Calculated properties

crystal & symmetry & method & result \\
\hline
Ag-Cu-Zn compound Ag$_2$CuZn & P4mm, tetragonal & r2SCAN+rVV10 & elastic modulus C$_{13}$ 118.2 GPa; elastic modulus C$_{33}$ 131.5 GPa; elastic modulus C$_{44}$ 68.85 GPa; Poisson's ratio (Voigt–Reuss–Hill average) 0.375; polycrystalline longitudinal sound velocity 4.158 km s⁻¹; polycrystalline shear wave velocity 1.858 km s⁻¹ \\
Ca$_4$TeSe$_3$ & R$\bar{3}$m, rhombohedral & PBEsol & elastic modulus C$_{13}$ 32.30 GPa; elastic modulus C$_{33}$ 81.75 GPa; elastic modulus C$_{44}$ 39.51 GPa; Poisson's ratio (Voigt–Reuss–Hill average) 0.230; polycrystalline longitudinal sound velocity 4.732 km s⁻¹; polycrystalline shear wave velocity 2.802 km s⁻¹ \\
Ti2GaN & R-3m & r2SCAN & elastic modulus C$_{13}$ 100.3 GPa; elastic modulus C$_{33}$ 296.8 GPa; elastic modulus C$_{44}$ 100.9 GPa; Poisson's ratio (Voigt–Reuss–Hill average) 0.239; polycrystalline longitudinal sound velocity 7.301 km s⁻¹; polycrystalline shear wave velocity 4.273 km s⁻¹ \\
Mg2AgAlSe4 & I-42m & BEEF-vdW & elastic modulus C$_{13}$ 39.64 GPa; elastic modulus C$_{33}$ 56.27 GPa; elastic modulus C$_{44}$ 23.50 GPa; Poisson's ratio (Voigt–Reuss–Hill average) 0.338; polycrystalline longitudinal sound velocity 4.189 km s⁻¹; polycrystalline shear wave velocity 2.071 km s⁻¹ \\
Sr3SSe2 & P-3m1 & r2SCAN & elastic modulus C$_{13}$ 30.88 GPa; elastic modulus C$_{33}$ 79.66 GPa; elastic modulus C$_{44}$ 38.82 GPa; Poisson's ratio (Voigt–Reuss–Hill average) 0.227; polycrystalline longitudinal sound velocity 4.606 km s⁻¹; polycrystalline shear wave velocity 2.738 km s⁻¹ \\
sodium lithium rhodium hydride Na$_2$LiRhH$_6$ & P$\bar{3}$m1, trigonal & LDA & elastic modulus C$_{13}$ -3.71 GPa; elastic modulus C$_{33}$ 69.72 GPa; elastic modulus C$_{44}$ 6.26 GPa; Poisson's ratio (Voigt–Reuss–Hill average) 0.211; polycrystalline longitudinal sound velocity 4.092 km s⁻¹; polycrystalline shear wave velocity 2.477 km s⁻¹ \\
Mo-Pd-Zn compound MoPdZn$_2$ & P4/mmm, tetragonal & PBEsol & elastic modulus C$_{13}$ 153.1 GPa; elastic modulus C$_{33}$ 219.0 GPa; elastic modulus C$_{44}$ 100.9 GPa; Drude plasma energy ħω_p averaged over directions 6.071 eV; basal-plane Drude plasma energy ħω_p 6.259 eV; unscreened plasma frequency along c 5.677 eV \\
calcium bismuth iodide Ca$_2$BiI & R$\bar{3}$m, rhombohedral & r2SCAN & elastic modulus C$_{13}$ 14.77 GPa; elastic modulus C$_{33}$ 38.60 GPa; elastic modulus C$_{44}$ 13.20 GPa; Poisson's ratio (Voigt–Reuss–Hill average) 0.260; polycrystalline longitudinal sound velocity 3.085 km s⁻¹; polycrystalline shear wave velocity 1.758 km s⁻¹ \\
palladium lead fluoride PdPbF$_6$ & R$\bar{3}$, rhombohedral & PBEsol & elastic modulus C$_{13}$ 9.12 GPa; elastic modulus C$_{33}$ 32.74 GPa; elastic modulus C$_{44}$ 21.54 GPa; polycrystalline longitudinal sound velocity 2.016 km s⁻¹; polycrystalline shear wave velocity 1.358 km s⁻¹; θ$_D$ from the mean sound velocity 174.3 K \\